DFT results

[r2SCAN meta-GGA] Zr2NbIn (P4/mmm): nearest neighbours (Zr–In) = 3.05 Å, nearest neighbours (Zr–Nb) = 3.05 Å
[HSE06 hybrid DFT] Na3InCr2O6 (C2/m): sizes of the largest moments within atomic spheres (Cr) = 2.52 μB
[r2SCAN meta-GGA] IrPdZnGa (P4mm): interband ε2 (3 eV) = 11, interband ε2 (5 eV) = 6.9
[r2SCAN meta-GGA] MnAl2Se3S (P1): distance to the next valence band of its spin = 0.14 eV
[r2SCAN meta-GGA] YScZnGa (F-43m): plasma frequency = 3.51 eV, rms Fermi velocity = 3.81 ×10⁵ m/s, resistivity times mean free path = 16.6 ×10⁻¹⁶ Ω m²
[r2SCAN meta-GGA] Ir4InSn6 (I-42m): states at Fermi level with spin-orbit coupling = 0.30 per eV per atom
[r2SCAN+rVV10] SbBO3 (P-1): volume = 13.0 Å³ per atom
[r2SCAN meta-GGA] Sc2SrSnO6 (R3), at the lattice parameters of Sc2CaSnO6: static dielectric constant = 13.8
[r2SCAN with HSE06 band edges] Rb2Na3ReO6 (C2/m), Na self-interstitial, under the most favorable growth conditions for the defect (remark: further charges may be stable): formation energy with Fermi level in mid gap = -0.48 eV
[HSE06 hybrid DFT] SrCaCdAsSb (Cmc21), uniaxially strained by +1% along [100]: calculated band gap = 1.21 eV
[r2SCAN+rVV10] C28H46Mn (P-1): magnetisation = 0.020 T
[r2SCAN+rVV10 with HSE06 band edges] GeS2 (P42/nmc), Ge-site vacancy, under the most favorable growth conditions for the defect: formation energy with Fermi level at valence band top (charge +2) = 1.85 eV, formation energy with Fermi level at valence band top (charge +1) = 1.65 eV, formation energy with Fermi level at valence band top (charge 0) = 2.05 eV, formation energy with Fermi level at valence band top (charge -1) = 3.45 eV, formation energy with Fermi level at valence band top (charge -2) = 5.01 eV, formation energy with Fermi level at valence band top (charge -3) = 7.80 eV
[r2SCAN meta-GGA] NpRu6Al5 (Cmmm): formation energy = -0.67 eV per atom
[r2SCAN meta-GGA] La2Pd6As (R-3m): permittivity at 633 nm (ε1) = 5.7, permittivity at 633 nm (ε2) = 16
[DFT (PBEsol)] Na2LiH2At (I4/mmm): mean electronic relative permittivity = 4.284, long-wavelength refractive index (mean over directions) = 2.070, birefringence (extraordinary less ordinary index) = -0.068
[r2SCAN+rVV10] Tl2SrZrSe4 (P2/m): calculated least direct gap with spin-orbit coupling = 0.20 eV